DFT results

According to PBEsol, dimagnesium silicide (Mg2Si) (space group P-62m, No. 189) has an electron-phonon resistivity at 300 K of 36.4 micro-ohm cm. According to PBEsol, MoV2Si2 (space group P4/mbm, No. 127) has an electron-phonon resistivity at 300 K of 56.9 micro-ohm cm. According to r²SCAN, Co2TbSi2 (space group I4/mmm, No. 139) has an electron-phonon resistivity at 300 K of 13.0 micro-ohm cm. According to PBEsol + SOC, Hf3Te2 (space group I4/mmm, No. 139) has an electron-phonon resistivity at 300 K of 64.0 micro-ohm cm. At the r²SCAN level, C15 dysprosium dialuminide shows an electron-phonon resistivity at 300 K of 38.0 micro-ohm cm. According to PBEsol, NbHf2TiC4 (space group Pmm2, No. 25) has an electron-phonon resistivity at 300 K of 17.7 micro-ohm cm. At the PBEsol level, Al5AgMoNb (space group Pmm2, No. 25) shows an electron-phonon resistivity at 300 K of 42.0 micro-ohm cm. According to r²SCAN, Rh2LaSi2 (space group I4/mmm, No. 139) has an electron-phonon resistivity at 300 K of 24.0 micro-ohm cm. At the PBEsol level, Ag5CaSi (space group P4/mmm, No. 123) (in the unit cell of CaPd5Si) shows an electron-phonon resistivity at 300 K of 9.2 micro-ohm cm. At the PBEsol level, GaSc3N (space group P63/mmc, No. 194) (remark: doubtful) shows an electron-phonon resistivity at 300 K of 77.9 micro-ohm cm. At the PBEsol level, GaZnBa (space group P63/mmc, No. 194) shows an electron-phonon resistivity at 300 K of 45.3 micro-ohm cm. According to PBEsol, CoFe2 (space group Cmmm, No. 65) has an electron-phonon resistivity at 300 K of 3.2 micro-ohm cm. At the r²SCAN level, W3NbTa (space group I4mm, No. 107) shows an electron-phonon resistivity at 300 K of 4.9 micro-ohm cm. According to PBEsol, Sr2ZnAl6 (space group C2/m) (on the lattice of Ca2ZnAl6) has an electron-phonon resistivity at 300 K of 18.1 micro-ohm cm. According to PBEsol, PdFe15 (space group Pm-3m, No. 221) has an electron-phonon resistivity at 300 K of 12.0 micro-ohm cm. According to PBEsol, ZnNiRuHf (space group Pmmm, No. 47) has an electron-phonon resistivity at 300 K of 13.3 micro-ohm cm. At the r²SCAN level, W5Mo3 (space group I-4m2, No. 119) shows an electron-phonon resistivity at 300 K of 5.9 micro-ohm cm. At the PBEsol level, cubic dizirconium carbide shows an electron-phonon resistivity at 300 K of 16.1 micro-ohm cm. At the r²SCAN level, TbRu3B2 (space group P6/mmm) shows an electron-phonon resistivity at 300 K of 37.0 micro-ohm cm. At the PBEsol level, VZrSi (space group P4/nmm, No. 129) shows an electron-phonon resistivity at 300 K of 20.4 micro-ohm cm. At the PBEsol level, Mo3Nb2W (space group Amm2, No. 38) shows an electron-phonon resistivity at 300 K of 4.4 micro-ohm cm. According to PBEsol, Zr2Ge (space group I4/mcm, No. 140) (remark: doubtful: two programs disagree under PBEsol) has an electron-phonon resistivity at 300 K of 20.2 micro-ohm cm. According to r²SCAN, HfCdZn (space group P4/nmm) has an electron-phonon resistivity at 300 K of 33.9 micro-ohm cm. According to PBEsol, La2Zr3Zn2 (space group R3m) (remark: doubtful) has an electron-phonon resistivity at 300 K of 167.7 micro-ohm cm.